DFT results

At the r2SCAN+U level, CoTiO3F (space group Cc) shows a largest altermagnetic splitting between spin-up and spin-down bands of 0.43 eV, an average altermagnetic spin splitting of 0.071 eV and an energy of the lowest non-altermagnetic order relative to the lowest altermagnetic order of 8.7 meV per magnetic atom.

According to r2SCAN+U, V2SiO5 (space group Fddd) has a largest altermagnetic splitting between spin-up and spin-down bands of 0.17 eV, an average altermagnetic spin splitting of 0.049 eV and an energy of the lowest non-altermagnetic order relative to the lowest altermagnetic order of 0.8 meV per magnetic atom.

According to r²SCAN, Sr3BiMnFeSb2O12 (space group Cc) has a largest altermagnetic splitting between spin-up and spin-down bands of 0.23 eV, an average altermagnetic spin splitting of 0.060 eV and an energy of the lowest non-altermagnetic order relative to the lowest altermagnetic order of 11.7 meV per magnetic atom.